Computed values

* HgSb$_{2}$Si in I-42d: HSE06+D3 cell volume (Z = 4) 458.2 Å³
* Ti-Nb-Ni-Cu compound Ti$_{3}$NbNiCu$_{3}$ in Pmm2: r2SCAN cell volume 113.3 Å³, number of formula units Z 1
* K$_{3}$Cu$_{3}$Sb$_{2}$ (potassium copper antimonide) in R-3m: r2SCAN+rVV10 cell volume (hexagonal axes) 656.4 Å³, number of atoms in the cell 24
* beta-yttrium disilicate: PBE cell volume 293.1 Å³, number of atoms in the cell 22
* MgGa2 in R-3m: r2SCAN cell volume (hexagonal axes) 191.3 Å³, number of atoms in the cell 9
* AsFeP in P4$_{1}$2$_{1}$2: PBE cell volume (Z = 8) 387.6 Å³
* Ruddlesden-Popper Sr3Fe2O6 in I4/mmm: r2SCAN+rVV10 (remark: not the ground state) cell volume 299.0 Å³, number of formula units Z 2, volume per atom 13.59 Å³
* CrTaTe4 in P2/m: rev-vdW-DF2 cell volume 159.5 Å³, number of formula units Z 1
* CoGe$_{2}$NiSi$_{4}$ in Pm: PBE cell volume (8 atoms) 124.4 Å³, volume per atom 15.55 Å³
* Cs2PdNp3O12 in R-3m: r2SCAN+U cell volume (hexagonal axes) 940.1 Å³, number of formula units Z 3, volume per atom 17.41 Å³
* cobalt in Fm-3m: AM05 cell volume (4 atoms) 41.37 Å³
* NaIrS$_{2}$ (sodium iridium sulfide) in R-3m: HSE06 cell volume (hexagonal axes, Z = 3) 212.9 Å³
* Ni-Cu compound Ni$_{5}$Cu$_{7}$ in Cmmm: r2SCAN cell volume 263.8 Å³, number of atoms in the cell 24
* Ag-In-Sn compound Ag$_{6}$InSn in P4/mmm: PBEsol cell volume (Z = 1) 141.9 Å³
* Sc$_{3}$Al$_{5}$O$_{12}$ (scandium aluminum oxide) in Ia-3d: r2SCAN cell volume 1589 Å³, number of formula units Z 8, volume per atom 9.930 Å³
* InMoO$_{3}$ (indium molybdenum oxide) in R32: r2SCAN+U cell volume (hexagonal axes, Z = 6) 372.9 Å³, volume per atom 12.43 Å³
* GaAl$_{2}$P$_{3}$ (gallium aluminum phosphide) in P3m1: rSCAN cell volume (Z = 1) 123.0 Å³
* Ba$_{2}$ScAgO$_{4}$ (barium scandium silver oxide) in P4/mmm: HSE06 cell volume (8 atoms) 143.3 Å³
* ScZn2 in Imma: r2SCAN cell volume 205.4 Å³, number of atoms in the cell 12, volume per atom 17.12 Å³
* Sr$_{3}$CaO$_{4}$ (strontium calcium oxide) in R-3m: r2SCAN+rVV10 cell volume (hexagonal axes) 386.9 Å³, number of atoms in the cell 24
* Mg-Rh-In compound MgRh$_{2}$In in Fm-3m: HSE06 cell volume 247.7 Å³, number of formula units Z 4
* Ba-Cu-Sn compound Ba$_{2}$Cu$_{2}$Sn in C2/c: r2SCAN cell volume (Z = 4) 557.8 Å³, volume per atom 27.89 Å³
* LiCu2SbS4 in I-4: HSE06 cell volume 323.9 Å³, number of atoms in the cell 16
* Mo-Ga-Al compound Mo$_{2}$Ga$_{2}$Al$_{7}$ in C2/m: r2SCAN cell volume 350.9 Å³, number of atoms in the cell 22